Simulation summary

[DFT (PBE)] Fe3CdSn (R3m) (remark: another spin order may be lower): net magnetic moment = 6.44 μB/formula unit
[v2-sregTM] Gd3CsNa2S6 (C2/m) (remark: another spin order may be lower): total spin moment per formula unit = 21.0 μB
[r2SCAN meta-GGA] MoCrB4 (P6/mmm): total magnetic moment = 0.00 μB per formula unit
[PBEsol+SOC] UCuGe (P-6m2): total spin moment = 2.05 μB/formula unit
[DFT (PBE)] CsWCl6 (C2/c): net magnetic moment = 1.00 μB/formula unit
[r2SCAN meta-GGA] Mg2Hf4TiNbN8 (I4/mmm): net magnetic moment = 0.00 μB per formula unit
[r2SCAN meta-GGA] BaCr2P4O14 (P-1) (remark: other calculations of this phase find no net moment): total spin moment = 6.01 μB per formula unit
[r2SCAN+rVV10] Ce7FeBr12 (R-3): magnetic moment = 0.00 μB/formula unit
[optB86b-vdW] TiTa2Se6 (P-31m): total magnetic moment per formula unit = 0.00 μB
[r2SCAN meta-GGA] Cu3In (Pm-3m): total magnetic moment per formula unit = 0.00 μB
[r2SCAN meta-GGA] Mn3CoNi4 (P4/mmm) (remark: another spin order may be lower): magnetic moment = 15.03 μB/formula unit
[DFT (PBEsol)] Rb2CrF6 (Fm-3m): magnetic moment = 2.00 μB/formula unit